## Ca8CsGa9O42Si6Ta2Te (space group C2)
PBEsol results
conventional cell volume (Z = 2): 1735 Å³
volume per atom: 12.57 Å³

## O2PbSn (space group R3m)
PBE results
conventional cell volume (hexagonal axes, Z = 3): 229.4 Å³

## Sr8Y3BiCu8Nb4O32 (space group P1)
r2SCAN+U results
conventional cell volume: 696.6 Å³
number of atoms in the cell: 56
volume per atom: 12.44 Å³

## CPSb2Ti4 (space group P-3m1)
HSE06 results
conventional cell volume (Z = 1): 128.4 Å³
volume per atom: 16.05 Å³

## Ba2N (space group R-3m)
SevenNet-l3i5 (machine-learned potential) results
conventional cell volume (hexagonal axes, Z = 3): 324.7 Å³

## face-centered cubic palladium
LAK results
conventional cell volume: 65.19 Å³
number of atoms in the cell: 4

## CdI2-type hafnium disulfide
LDA results
conventional cell volume (Z = 1): 61.88 Å³
volume per atom: 20.62 Å³

## GaIn3Sb4 (space group Amm2)
r2SCAN+D3(BJ)-ATM results
conventional cell volume: 530.9 Å³
number of formula units Z: 2
volume per atom: 33.18 Å³

## mercury selenide (HgSe) (space group C2)
LDA results
conventional cell volume: 290.5 Å³
number of atoms in the cell: 12
volume per atom: 24.21 Å³

## BaSe4SrTi (space group P21/m)
SevenNet-0 (machine-learned potential) results
conventional cell volume (Z = 2): 433.5 Å³

## BiTi2O5 (space group C2/m)
r2SCAN+U+rVV10 results
conventional cell volume: 416.0 Å³
number of atoms in the cell: 32

## Al5PSb4 (space group Imm2)
PBEsol results
conventional cell volume (20 atoms): 545.8 Å³

## Ag2MgZn (space group P4/mmm)
r2SCAN results
conventional cell volume: 66.80 Å³
number of formula units Z: 1

## Ba3FeNb2O9 (space group P-3m1)
r2SCAN+U results
conventional cell volume (15 atoms): 207.9 Å³
volume per atom: 13.86 Å³

## CrPTa (space group P-62m)
optB88-vdW results
conventional cell volume: 120.8 Å³
number of formula units Z: 3

## tin disulfide (SnS2) (space group Fd-3m)
PET-OMat-S+D3(BJ) (machine-learned potential) results
conventional cell volume (Z = 16): 1104 Å³

## F4MoTl (space group I41md)
r2SCAN+U results
conventional cell volume: 426.5 Å³
number of atoms in the cell: 24
volume per atom: 17.77 Å³

## Nb2Pd (space group P4/nmm)
r2SCAN+rVV10 results
conventional cell volume (6 atoms): 101.0 Å³

## Bi2NiO6 (space group P42/mnm)
r2SCAN+U results
conventional cell volume: 227.0 Å³
number of atoms in the cell: 18

## AuLaTe4Zn2 (space group P2/m)
PET-OMat-S (machine-learned potential) results
conventional cell volume: 225.0 Å³
number of atoms in the cell: 8

## S3TeWZr (space group P3m1)
r2SCAN+rVV10 results
conventional cell volume (6 atoms): 132.9 Å³

## AlCdCuS3 (space group C2221)
r2SCAN results
conventional cell volume: 491.8 Å³
number of formula units Z: 4
volume per atom: 20.49 Å³

## Al2BiO6Sc (space group P-3m1)
r2SCAN results
conventional cell volume (Z = 1): 115.2 Å³
volume per atom: 11.52 Å³

## SiSn (space group Pm-3m)
PBE results
conventional cell volume: 43.08 Å³
number of formula units Z: 1